Formula; Symmetry; System; Functional; ΔV on adding one Cd atom [Å³]; Change in the cell's net magnetic moment due to a single cadmium interstitial [Bohr magnetons]
Ti3SiN; Cmcm; interstitial Cd; DFT (r2SCAN); 28.4; 0.00